Simulation summary

formula  space group  system  theory  result
monoclinic LaYO$_{2}$Se  P2$_{1}$/m  n-type carriers  HSE06 + spin-orbit coupling  highest power factor over relaxation time (300 K) 7.8 ×10¹⁰ W/(m K² s); highest power factor over relaxation time (600 K) 24 ×10¹⁰ W/(m K² s); highest power factor over relaxation time (900 K) 42 ×10¹⁰ W/(m K² s)
orthorhombic La$_{2}$PuO$_{6}$  Immm  -  r²SCAN  formation energy -3.3 eV per atom
orthorhombic Rb$_{2}$CuTaS$_{4}$  Fddd  -  r2SCAN+rVV10  bulk modulus 23 GPa
monoclinic Y$_{4}$GeBiTe$_{2}$  P2/m  -  GGA-PBEsol  transverse speed of sound in a polycrystal 2.418 km/s; elastic Debye temperature 263.3 K
monoclinic Ca$_{3}$PtZn$_{3}$ (001)  C2/m  Zn-terminated, with CaPt beneath  r²SCAN  work function 3.6 eV
rhombohedral La$_{2}$TiNbO$_{3}$N$_{3}$ (02$\bar{2}$1)  R3  another cut  r²SCAN  surface energy 1.4 J/m²
monoclinic Ta$_{2}$PdS$_{6}$  C2/m  -  r2SCAN+rVV10  reflectance (450 nm) 32 %; reflectance (550 nm) 34 %; reflectance (633 nm) 32 %; reflectance (650 nm) 32 %
tetragonal Cu$_{5}$SnAs  P4/mmm  -  r²SCAN  colour CIELAB (L*) 74; colour CIELAB (a*) -3; colour CIELAB (b*) 4; colour CIELAB (C*) 5